Simulation summary

Within the Bethe-Salpeter equation for an X-ray absorption spectrum (on r2SCAN's bands), phosphoryl fluoride (No. 164) is found to have a P K-edge XANES first-peak cross section (BSE) of 1.19 Mb.

Zn₂Cu₃Ca (No. 63) was studied in r2SCAN, where its lightness in the CIE L*a*b* color space equals 88, its a* (CIELAB colour) equals 0.00, its yellowness (b*) equals 5 and its CIELAB chroma C* equals 5.

Within LDA, RhIn₂Cu₃O₆ (No. 12) is found to have a volume of 12.5 Å3/atom.

AlPt₄La₂Si₃ (No. 115) was studied in r2SCAN, where its average Bader volume of La equals 20.1 Å^3, its average Bader volume of Pt equals 24.7 Å^3, its average Bader volume of Al equals 6.8 Å^3 and its average Bader volume of Si equals 13.1 Å^3.

Within HSE03, SeS7 (P1) is found to have a theoretical band gap E_g of 2.36 eV.

Ti₅WC₆ (No. 187) was studied in HSE06, where its DOS near E_F (about ±0.4 eV) equals 0.230 states/eV per atom.

InGaSb₂(112) [zincblende (110)] covered by GaSb(110), fit 2 was studied in HSE06 (remark: not checked against measurements), where its ΔE_v (GaSb relative to InGaSb₂) equals -0.11 eV and its ΔE_c (GaSb relative to InGaSb₂) equals 0.42 eV.

TiTaMnRh (P4mm) was studied in r2SCAN, where its bulk modulus K equals 224 GPa.